{"compound": "Mg14NiVO16", "space_group": "No. 123", "method": "r2SCAN+U", "shear modulus [GPa]": 132, "Young's modulus [GPa]": 315, "Poisson ratio": 0.19, "density [g/cm³]": 3.92, "hydrostatic bulk modulus [GPa]": 171, "universal anisotropy index": 0.06}
{"compound": "CdSiSb2", "space_group": "I-42d", "method": "r2SCAN+rVV10 and r2SCAN", "largest longitudinal e [C/m²]": 0.03, "largest longitudinal d [pC/N]": 0.4, "largest shear d [pC/N]": 3.9, "size of hydrostatic d [pC/N]": 0.0, "largest longitudinal g [mV m/N]": 2.7, "largest thickness coupling k2 [%]": 0.0}